Simulation summary

- Al3N2P (space group P3m1): PET-OMAD-S (machine-learned potential) G_VRH 69.97 GPa, VRH Young's modulus 179.1 GPa, elastic stiffness coefficient c11 223.7 GPa, elastic stiffness coefficient c12 85.79 GPa, elastic stiffness coefficient c13 73.18 GPa, elastic stiffness coefficient c33 317.1 GPa
- C1 Co1 Y1 (space group P42/mmc, no. 131): PET-OMat-S (machine-learned potential) G_VRH 48.95 GPa, VRH Young's modulus 131.9 GPa, elastic stiffness coefficient c11 363.4 GPa, elastic stiffness coefficient c12 54.81 GPa, elastic stiffness coefficient c13 78.30 GPa, elastic stiffness coefficient c33 190.1 GPa
- Ag1 Li1 Mg1 Y1 (space group Pmm2, no. 25), (2,2) superlattice: PET-OMAD-S (machine-learned potential) G_VRH 12.03 GPa, VRH Young's modulus 33.20 GPa, Voigt-Reuss-Hill Poisson ratio ν_VRH 0.380, vL (polycrystal) 3.712 km/s, shear sound speed (polycrystalline) 1.631 km/s, Debye temperature from elastic constants 198.9 K
- Al2 As1 In3 Sb4 (space group Imm2, no. 44): SevenNet-0 (machine-learned potential) G_VRH 14.50 GPa, VRH Young's modulus 39.15 GPa, Voigt-Reuss-Hill Poisson ratio ν_VRH 0.350, HV (empirical estimate) 2.189 GPa, vL (polycrystal) 3.572 km/s, shear sound speed (polycrystalline) 1.715 km/s
- Ba1 Hf1 O8 P2 (space group P-3m1, no. 164): PBEsol G_VRH 43.79 GPa, VRH Young's modulus 109.4 GPa, elastic stiffness coefficient c11 173.6 GPa, elastic stiffness coefficient c12 78.92 GPa, elastic stiffness coefficient c13 31.66 GPa
- fluorite calcium fluoride: PET-OMAD-S (machine-learned potential) G_VRH 43.43 GPa, VRH Young's modulus 110.9 GPa, elastic stiffness coefficient c11 164.7 GPa, elastic stiffness coefficient c12 41.74 GPa, elastic stiffness coefficient c44 34.31 GPa, Voigt-Reuss-Hill Poisson ratio ν_VRH 0.277; vs expt.: shear modulus 41.8 GPa (fluorite, isotropic polycrystalline average), Young's modulus 110 GPa (295.5 K, Hill average of single-crystal constants), C11 164 GPa (cubic, single crystal, 298 K), C12 44.8 GPa (single crystal), C44 33.8 GPa (cubic, single crystal, 298 K), Poisson's ratio 0.29 (fluorite)
- La1 Mg1 N1 O1 (space group P4/mmm, no. 123): LDA G_VRH 73.87 GPa, VRH Young's modulus 187.1 GPa, elastic stiffness coefficient c11 195.2 GPa, elastic stiffness coefficient c12 78.91 GPa, elastic stiffness coefficient c13 92.29 GPa, elastic stiffness coefficient c33 320.8 GPa
- Br1 H1 O1 Th1 (space group R-3m, no. 166): SevenNet-0+D3(BJ) (machine-learned potential) G_VRH 16.68 GPa, VRH Young's modulus 45.35 GPa, elastic stiffness coefficient c11 150.7 GPa, elastic stiffness coefficient c12 48.54 GPa, elastic stiffness coefficient c13 17.71 GPa, elastic stiffness coefficient c33 66.31 GPa
- Ba3 Ca2 F6 Sr1 (space group C2/m, no. 12): SevenNet-l3i5 (machine-learned potential) (remark: doubtful: it relaxed to a cell whose proportions differ from the given one's by over 8%) G_VRH 10.07 GPa, VRH Young's modulus 27.74 GPa, highest Γ-point phonon frequency of the simulation cell 221.3 1/cm, Voigt-Reuss-Hill Poisson ratio ν_VRH 0.378, vL (polycrystal) 3.903 km/s, shear sound speed (polycrystalline) 1.731 km/s
- Cd1 Cl6 Cs1 Ga1 (space group P312, no. 149): MACE-MPA-0+D3(BJ) (machine-learned potential) G_VRH 7.13 GPa, VRH Young's modulus 18.84 GPa, elastic stiffness coefficient c11 35.89 GPa, elastic stiffness coefficient c12 18.56 GPa, elastic stiffness coefficient c13 10.70 GPa, elastic stiffness coefficient c33 18.83 GPa
- Sc2Al3 (space group P4/m): PET-MAD-S 1.6 (machine-learned potential) G_VRH 57.20 GPa, VRH Young's modulus 138.0 GPa, elastic stiffness coefficient c11 144.3 GPa, elastic stiffness coefficient c12 38.89 GPa, elastic stiffness coefficient c13 55.17 GPa, elastic stiffness coefficient c33 117.9 GPa
- Ca1 In2 O1 S3 (space group Cm, no. 8): r2SCAN G_VRH 32.67 GPa, VRH Young's modulus 83.18 GPa, Voigt-Reuss-Hill Poisson ratio ν_VRH 0.273, vL (polycrystal) 4.950 km/s, shear sound speed (polycrystalline) 2.767 km/s
- Co2 Ru3 Sc6 (space group Immm, no. 71): SevenNet-l3i5 (machine-learned potential) G_VRH 30.09 GPa, VRH Young's modulus 81.94 GPa, Voigt-Reuss-Hill Poisson ratio ν_VRH 0.362, vL (polycrystal) 4.856 km/s, shear sound speed (polycrystalline) 2.261 km/s, Debye temperature from elastic constants 290.8 K
- YZn4Ga (space group Cmmm): PET-OMat-S (machine-learned potential) G_VRH 37.40 GPa, VRH Young's modulus 95.82 GPa, Voigt-Reuss-Hill Poisson ratio ν_VRH 0.281, vL (polycrystal) 4.300 km/s, shear sound speed (polycrystalline) 2.373 km/s, Debye temperature from elastic constants 303.2 K
- ordered SrS0.5Se0.5 (space group R-3m, no. 166): PBEsol G_VRH 31.70 GPa, VRH Young's modulus 78.24 GPa, elastic stiffness coefficient c11 88.76 GPa, elastic stiffness coefficient c12 25.10 GPa, elastic stiffness coefficient c13 33.29 GPa